Computed values

When ScNiGa2 (Cmcm) is calculated with r²SCAN, the states at the Fermi level per eV per atom of its element (Sc 3d) is 0.61, the states at the Fermi level per eV per atom of its element (Ni 3d) is 0.30, the states at the Fermi level per eV per atom of its element (Ga 4s) is 0.020 and the states at the Fermi level per eV per atom of its element (Ga 4p) is 0.21.
We ran r²SCAN+rVV10 on SnAu3Ba2Sb4 (P-4m2) and found that its states at the Fermi level per eV per atom of its element (Ba 5d) is 0.16, its states at the Fermi level per eV per atom of its element (Au 5d) is 0.089, its states at the Fermi level per eV per atom of its element (Sn 5s) is 0.074, its states at the Fermi level per eV per atom of its element (Sn 5p) is 0.29, its states at the Fermi level per eV per atom of its element (Sb 5s) is 0.041 and its states at the Fermi level per eV per atom of its element (Sb 5p) is 0.31.
When PdCa2Ge3 (Fmmm) is calculated with r²SCAN, the states at the Fermi level per eV per atom of its element (Ca 3d) is 0.27, the states at the Fermi level per eV per atom of its element (Pd 4d) is 0.21, the states at the Fermi level per eV per atom of its element (Ge 4s) is 0.010 and the states at the Fermi level per eV per atom of its element (Ge 4p) is 0.40.
We ran r²SCAN on La6Co13Sb (I4/mcm) and found that its states at the Fermi level per eV per atom of its element (La 5d) is 0.50, its states at the Fermi level per eV per atom of its element (La 4f) is 0.059, its states at the Fermi level per eV per atom of its element (Co 3d) is 0.70, its states at the Fermi level per eV per atom of its element (Sb 5s) is 0.013 and its states at the Fermi level per eV per atom of its element (Sb 5p) is 0.11.
When ZnPtLaGe2 (P4/nmm) is calculated with r²SCAN, the states at the Fermi level per eV per atom of its element (La 5d) is 0.41, the states at the Fermi level per eV per atom of its element (La 4f) is 0.079, the states at the Fermi level per eV per atom of its element (Pt 5d) is 0.19, the states at the Fermi level per eV per atom of its element (Zn 3d) is 0.010, the states at the Fermi level per eV per atom of its element (Ge 4s) is 0.032 and the states at the Fermi level per eV per atom of its element (Ge 4p) is 0.25.
We ran r²SCAN on ZnIr2Ca8 (Cm) and found that its states at the Fermi level per eV per atom of its element (Ca 3d) is 0.42, its states at the Fermi level per eV per atom of its element (Ir 5d) is 0.18 and its states at the Fermi level per eV per atom of its element (Zn 3d) is 0.004.
When Rh3Zr2Hf3 (Immm) is calculated with r²SCAN, the states at the Fermi level per eV per atom of its element (Hf 5d) is 0.53, the states at the Fermi level per eV per atom of its element (Zr 4d) is 0.72 and the states at the Fermi level per eV per atom of its element (Rh 4d) is 0.29.
When Mg5Ba (P6/mmm) is calculated with r²SCAN, the states at the Fermi level per eV per atom of its element (Ba 5d) is 1.22.
When GaPdMg4 (C2/c) is calculated with r²SCAN, the states at the Fermi level per eV per atom of its element (Pd 4d) is 0.099, the states at the Fermi level per eV per atom of its element (Ga 4s) is 0.054 and the states at the Fermi level per eV per atom of its element (Ga 4p) is 0.66.
When CuNi9Cr2 (P4/mmm) is calculated with r²SCAN, the states at the Fermi level per eV per atom of its element (Cr 3d) is 1.18, the states at the Fermi level per eV per atom of its element (Ni 3d) is 0.92 and the states at the Fermi level per eV per atom of its element (Cu 3d) is 0.31.
When Ni5Ba (P6/mmm) is calculated with r²SCAN, the states at the Fermi level per eV per atom of its element (Ba 5d) is 0.21 and the states at the Fermi level per eV per atom of its element (Ni 3d) is 0.83.
When Zr3GeN2 (P6_3/mmc) is calculated with r²SCAN, the states at the Fermi level per eV per atom of its element (Zr 4d) is 0.44, the states at the Fermi level per eV per atom of its element (Ge 4s) is 0.036, the states at the Fermi level per eV per atom of its element (Ge 4p) is 0.22 and the states at the Fermi level per eV per atom of its element (N 2p) is 0.085.
When Ir3Co3Nb2 (P-6m2) is calculated with r²SCAN, the states at the Fermi level per eV per atom of its element (Nb 4d) is 0.36, the states at the Fermi level per eV per atom of its element (Co 3d) is 0.58 and the states at the Fermi level per eV per atom of its element (Ir 5d) is 0.27.
When Co3ZrB2 (P6/mmm) is calculated with r²SCAN, the states at the Fermi level per eV per atom of its element (Zr 4d) is 0.75, the states at the Fermi level per eV per atom of its element (Co 3d) is 0.57 and the states at the Fermi level per eV per atom of its element (B 2p) is 0.15.
We ran r²SCAN+rVV10 on InAgS2 (P3m1) and found that its states at the Fermi level per eV per atom of its element (Ag 4d) is 0.14, its states at the Fermi level per eV per atom of its element (In 5s) is 0.035, its states at the Fermi level per eV per atom of its element (In 5p) is 0.024 and its states at the Fermi level per eV per atom of its element (S 3p) is 0.16.
We ran r²SCAN on Ag6SiF12 (R-3) and found that its states at the Fermi level per eV per atom of its element (Ag 4d) is 0.86, its states at the Fermi level per eV per atom of its element (Si 3p) is 0.005 and its states at the Fermi level per eV per atom of its element (F 2p) is 0.18.
We ran r²SCAN on CoAl2 (P-62m) and found that its states at the Fermi level per eV per atom of its element (Co 3d) is 0.46 and its states at the Fermi level per eV per atom of its element (Al 3p) is 0.19.
When Pt4Pd2Mg2P (I4/mmm) is calculated with r²SCAN, the states at the Fermi level per eV per atom of its element (Pd 4d) is 0.30, the states at the Fermi level per eV per atom of its element (Pt 5d) is 0.39 and the states at the Fermi level per eV per atom of its element (P 3p) is 0.42.
When TaO (Pm-3m) is calculated with r²SCAN, the states at the Fermi level per eV per atom of its element (Ta 5d) is 0.46 and the states at the Fermi level per eV per atom of its element (O 2p) is 0.025.
When UMn2Al10 (Cmcm) is calculated with r²SCAN, the states at the Fermi level per eV per atom of its element (U 6d) is 0.50, the states at the Fermi level per eV per atom of its element (U 5f) is 1.35, the states at the Fermi level per eV per atom of its element (Mn 3d) is 0.89 and the states at the Fermi level per eV per atom of its element (Al 3p) is 0.18.
When NbSrBa2O6 (P2_1/c) is calculated with r²SCAN, the states at the Fermi level per eV per atom of its element (Ba 5d) is 0.049, the states at the Fermi level per eV per atom of its element (Sr 4d) is 0.031, the states at the Fermi level per eV per atom of its element (Nb 4d) is 0.012 and the states at the Fermi level per eV per atom of its element (O 2p) is 0.61.
When In3Lu (Pm-3m) is calculated with r²SCAN, the states at the Fermi level per eV per atom of its element (Lu 5d) is 0.58, the states at the Fermi level per eV per atom of its element (Lu 4f) is 0.003, the states at the Fermi level per eV per atom of its element (In 5s) is 0.14 and the states at the Fermi level per eV per atom of its element (In 5p) is 0.27.
When Sn2V3Ta3 (R32) is calculated with r²SCAN, the states at the Fermi level per eV per atom of its element (Ta 5d) is 0.90, the states at the Fermi level per eV per atom of its element (V 3d) is 1.42, the states at the Fermi level per eV per atom of its element (Sn 5s) is 0.012 and the states at the Fermi level per eV per atom of its element (Sn 5p) is 0.15.
When ZnPdMg6Ba2 (Fm-3m) is calculated with r²SCAN, the states at the Fermi level per eV per atom of its element (Ba 5d) is 0.72, the states at the Fermi level per eV per atom of its element (Pd 4d) is 0.073 and the states at the Fermi level per eV per atom of its element (Zn 3d) is 0.004.
We ran r²SCAN on ZnMg3Li (Cmcm) and found that its states at the Fermi level per eV per atom of its element (Zn 3d) is 0.002.
We ran r²SCAN on Pt5RhNi4 (P4/mmm) and found that its states at the Fermi level per eV per atom of its element (Ni 3d) is 1.24, its states at the Fermi level per eV per atom of its element (Rh 4d) is 1.33 and its states at the Fermi level per eV per atom of its element (Pt 5d) is 0.55.
We ran r²SCAN on RhMnTiHf (P4mm) and found that its states at the Fermi level per eV per atom of its element (Hf 5d) is 0.14, its states at the Fermi level per eV per atom of its element (Ti 3d) is 0.17, its states at the Fermi level per eV per atom of its element (Mn 3d) is 0.12 and its states at the Fermi level per eV per atom of its element (Rh 4d) is 0.19.
When ordered ZrAs0.2P0.8 (Immm) is calculated with r²SCAN, the states at the Fermi level per eV per atom of its element (Zr 4d) is 0.72, the states at the Fermi level per eV per atom of its element (As 4s) is 0.012, the states at the Fermi level per eV per atom of its element (As 4p) is 0.12 and the states at the Fermi level per eV per atom of its element (P 3p) is 0.11.
When GaPt3La4 (Pmm2) is calculated with r²SCAN, the states at the Fermi level per eV per atom of its element (La 5d) is 0.88, the states at the Fermi level per eV per atom of its element (La 4f) is 0.095, the states at the Fermi level per eV per atom of its element (Pt 5d) is 0.12, the states at the Fermi level per eV per atom of its element (Ga 4s) is 0.024 and the states at the Fermi level per eV per atom of its element (Ga 4p) is 0.67.
We ran r²SCAN on Ag5Zn4 (I4/mmm) and found that its states at the Fermi level per eV per atom of its element (Ag 4d) is 0.035 and its states at the Fermi level per eV per atom of its element (Zn 3d) is 0.004.
We ran r²SCAN on IrCo8Zr3 (R3m) and found that its states at the Fermi level per eV per atom of its element (Zr 4d) is 0.58, its states at the Fermi level per eV per atom of its element (Co 3d) is 0.68 and its states at the Fermi level per eV per atom of its element (Ir 5d) is 0.45.
When Al5CuY3 (P-62m) is calculated with r²SCAN, the states at the Fermi level per eV per atom of its element (Y 4d) is 0.66, the states at the Fermi level per eV per atom of its element (Cu 3d) is 0.14 and the states at the Fermi level per eV per atom of its element (Al 3p) is 0.31.